Formula  Space group  Method  Result
RbKNiO2  C2/c, #15  PBE+U  conventional cell volume (Z = 4) 388.2 Å³
Co2CuAl2  I4mm  r2SCAN meta-GGA  unit cell volume (10 atoms) 114.3 Å³